First-principles data

compound & space group & case & method & remark & result \\
\hline
InAsS4 & I-4 & interstitial H & HSE06 & - & (+1/−1) charge transition level above the VBM 1.76 eV; (+1/−1) charge transition level below the CBM 1.18 eV \\
tetragonal zircon BiVO4 & I41/amd & O vacancy & DD-RSH-CAM & further charges may be stable & (+2/+1) charge transition level above the VBM 2.47 eV; (+2/+1) charge transition level below the CBM 2.21 eV; (+1/0) charge transition level above the VBM 4.50 eV \\
monoclinic HfO2 & P21/c & Se on O's site, site 4e at 0.43 0.17 0.66 & DD-RSH-CAM & further charges may be stable & (+4/+2) charge transition level above the VBM 2.33 eV; (+4/+2) charge transition level below the CBM 4.54 eV; (+2/0) charge transition level above the VBM 2.97 eV; (+2/0) charge transition level below the CBM 3.90 eV; (0/−2) charge transition level above the VBM 6.27 eV; (0/−2) charge transition level below the CBM 0.60 eV \\
HfZrO4 & Pc & Al on Hf's site next to Si on Hf's site, an ordered alloy & PBE0 & some electrons of Al_Hf–Si_Hf(-3) may be the host's own & (−1/−3) charge transition level above the VBM 5.47 eV \\
Ag2ZnIn2S5 & Cm & F on S's site, site 2a at 0.71 0 0.47 & HSE06 & further charges may be stable & (+1/−1) charge transition level above the VBM 1.12 eV; (+1/−1) charge transition level below the CBM 0.12 eV \\
Ba1 O7 Te2 Zn1 & Ama2, #40 & point defect V_{Te}, at (0.25, 0.43, 0.25) on the 4b Wyckoff position & r2SCAN with HSE06 band edges & further charges may be stable & (+2/+1) charge transition level above the VBM 0.24 eV; (+2/+1) charge transition level below the CBM 3.33 eV; (+1/0) charge transition level above the VBM 1.63 eV; (+1/0) charge transition level below the CBM 1.94 eV \\
Cu2 Mg1 S1 Se3 Si1 & Cm, #8 & point defect Li_{Mg} & HSE06 & - & (0/−1) charge transition level above the VBM 0.14 eV; (0/−1) charge transition level below the CBM 2.08 eV \\
α-Al2O3 & R-3c & As on Al's site & HSE06 & - & (−2/−4) charge transition level above the VBM 7.57 eV; (−2/−4) charge transition level below the CBM 0.53 eV \\
Zn3BeSe4 (zinc beryllium selenide) & P-43m, #215 & point defect Zn_{i} & r2SCAN with HSE06 band edges & further charges may be stable & (+2/0) charge transition level above the VBM 1.98 eV; (+2/0) charge transition level below the CBM 1.01 eV \\
O9 P2 Ti2 & P-1, #2 & point defect Si_{Ti}, Wyckoff position 2i (0.14, 0.38, 0.31) & HSE06 & - & (+1/0) charge transition level above the VBM 0.67 eV; (+1/0) charge transition level below the CBM 4.13 eV \\
LiMg2InSe4 & Pmn21 & Sn on In's site & r2SCAN+rVV10 with HSE06 band edges & - & (+1/0) charge transition level above the VBM 2.06 eV; (+1/0) charge transition level below the CBM 1.05 eV; (0/−1) charge transition level above the VBM 2.45 eV; (0/−1) charge transition level below the CBM 0.66 eV \\
ordered PbZr0.5Ti0.5O3 & R3m, #160 & point defect Co_{Ti} & r2SCAN with HSE06 band edges & further charges may be stable & (+1/0) charge transition level above the VBM 0.53 eV; (+1/0) charge transition level below the CBM 3.35 eV; (0/−1) charge transition level above the VBM 0.88 eV; (0/−1) charge transition level below the CBM 3.01 eV; (−1/−2) charge transition level above the VBM 1.99 eV; (−1/−2) charge transition level below the CBM 1.90 eV \\
ordered Cd0.5Zn0.5S & Pna2_1, #33 & point defect S_{Cd} & r2SCAN with HSE06 band edges & - & (+2/+1) charge transition level above the VBM 0.21 eV; (+2/+1) charge transition level below the CBM 2.48 eV; (+1/0) charge transition level above the VBM 0.70 eV; (+1/0) charge transition level below the CBM 1.98 eV; (0/−1) charge transition level above the VBM 1.74 eV; (0/−1) charge transition level below the CBM 0.95 eV \\
As2SeS2 & P21/c & As vacancy, site 4e at 0.29 0.67 0.98 & r2SCAN+rVV10 with HSE06 band edges & - & (+1/−1) charge transition level above the VBM 0.91 eV; (+1/−1) charge transition level below the CBM 0.88 eV; (−1/−3) charge transition level above the VBM 1.54 eV; (−1/−3) charge transition level below the CBM 0.25 eV \\
Ag$_{2}$GaBO$_{4}$ & I$\bar{4}$, no. 82 & Ho at the Ag position, Wyck. 2a, frac. coords. 0 0 0 & HSE06 & further charges may be stable; 4f levels left out & (+2/+1) charge transition level above the VBM 1.93 eV; (+2/+1) charge transition level below the CBM 0.14 eV; (+1/0) charge transition level below the CBM 0.04 eV \\
BiSbTe3 & P2/m & Hf on Bi's site & HSE06 & further charges may be stable & (+1/0) charge transition level above the VBM 0.64 eV; (+1/0) charge transition level below the CBM 0.00 eV \\